Calculated properties

We ran r2SCAN on Cu₅Pd₇La [#44] and found that its per-atom electron population of the occupied La(5d) states is 2.1, its lanthanum 5d band centre (filled states only, Fermi level at zero) is -3.06 eV, its per-atom electron population of the occupied La(4f) states is 0.2, its lanthanum 4f band centre (filled states only, Fermi level at zero) is -2.24 eV, its per-atom electron population of the occupied Pd(4d) states is 9.4 and its palladium 4d band centre (filled states only, Fermi level at zero) is -2.59 eV. We ran r2SCAN on AlZnAu₂Sr [#119] and found that its per-atom electron population of the occupied Au(5d) states is 9.7, its gold 5d band centre (filled states only, Fermi level at zero) is -5.14 eV, its per-atom electron population of the occupied Zn(3d) states is 10, its zinc 3d band centre (filled states only, Fermi level at zero) is -7.59 eV, its per-atom electron population of the occupied Al(3p) states is 2.7 and its aluminum 3p band centre (filled states only, Fermi level at zero) is -3.18 eV. We ran r2SCAN on migration of the Al interstitial in zinc-blende GaP (+1 charge state) and found that its E_mig for diffusion in three dimensions is 1.33 eV. When Ga₂AuCa₅ [#140] is calculated with r2SCAN, the L* (CIELAB colour) is 83, the CIE a* is -3, the b* is -4 and the C*ab is 4. When an electron trapped by its own lattice distortion in burpalite (ZrCaNa₂Si₂O₇F₂) is calculated with r2SCAN, the EST is 1.04 eV, the energy level below the conduction band minimum is 2.40 eV, the distortion energy E_dist is 1.36 eV and the hopping activation energy Ea is 0.41 eV. We ran r2SCAN on AlIn₃Na₄S₈ [#166] and found that its per-atom electron population of the occupied In(5s) states is 0.9, its indium 5s band centre (filled states only, valence band top at zero) is -5.61 eV, its per-atom electron population of the occupied In(5p) states is 1.6, its per-atom electron population of the occupied Al(3p) states is 1.6, its per-atom electron population of the occupied S(3p) states is 4.9 and its sulfur 3p band centre (filled states only, valence band top at zero) is -1.79 eV. When Li15MnO8 [Pmm2] is calculated with r2SCAN, the maximum local magnetic moment is 1.68 μ_B and the saturation magnetization is 0.10 T. When SnCaCl₆ [#148] is calculated with r2SCAN, the bulk modulus is 22 GPa.